First-principles data

BaB2O3(OH)2 (P2/c, no. 13) was studied in DFT-r2SCAN, where its elastic stiffness constant C11 equals 203 GPa, its elastic stiffness constant C12 equals 50.7 GPa, its elastic stiffness constant C13 equals 58.0 GPa, its elastic stiffness constant C22 equals 138 GPa, its elastic stiffness constant C23 equals 66.2 GPa and its elastic stiffness constant C33 equals 151 GPa.

GaCr2Ti2S8 (Imm2, no. 44) was studied in DFT-r2SCAN, where its elastic stiffness constant C44 equals 48.0 GPa, its elastic stiffness constant C55 equals 47.1 GPa and its elastic stiffness constant C66 equals 34.2 GPa.

Within r2SCAN+rVV10, Zn(TFSI)2 (P21/c, no. 14) is found to have an elastic stiffness constant C46 of -3.1 GPa.

TbCrB4 (Pbam, no. 55) was studied in DFT-r2SCAN, where its elastic stiffness constant C11 equals 516 GPa, its elastic stiffness constant C12 equals 62.1 GPa, its elastic stiffness constant C13 equals 73.6 GPa, its elastic stiffness constant C22 equals 513 GPa, its elastic stiffness constant C23 equals 79.0 GPa and its elastic stiffness constant C33 equals 397 GPa.

C6H2Cl3OTl (C2/c, no. 15) was studied in r2SCAN+rVV10, where its elastic stiffness constant C44 equals 6.3 GPa, its elastic stiffness constant C55 equals 12.0 GPa, its elastic stiffness constant C66 equals 5.0 GPa, its elastic stiffness constant C15 equals 0.8 GPa, its elastic stiffness constant C25 equals 3.2 GPa and its elastic stiffness constant C35 equals -1.6 GPa.

Sc2ZnGa2 (C2/m, no. 12) was studied in DFT-r2SCAN, where its elastic stiffness constant C11 equals 158 GPa, its elastic stiffness constant C12 equals 59.5 GPa, its elastic stiffness constant C13 equals 45.3 GPa, its elastic stiffness constant C22 equals 160 GPa, its elastic stiffness constant C23 equals 56.9 GPa and its elastic stiffness constant C33 equals 160 GPa.

C2H8ClN5O (P-1) was studied in r2SCAN+rVV10, where its elastic stiffness constant C11 equals 54.8 GPa, its elastic stiffness constant C12 equals 1.7 GPa, its elastic stiffness constant C13 equals 15.7 GPa, its elastic stiffness constant C22 equals 27.5 GPa, its elastic stiffness constant C23 equals 8.2 GPa and its elastic stiffness constant C33 equals 52.7 GPa.

Within DFT-r2SCAN, ZrTi2O6 (P1, no. 1) is found to have an elastic stiffness constant C11 of 339 GPa, an elastic stiffness constant C12 of 162 GPa, an elastic stiffness constant C13 of 177 GPa, an elastic stiffness constant C22 of 220 GPa, an elastic stiffness constant C23 of 78.5 GPa and an elastic stiffness constant C33 of 328 GPa.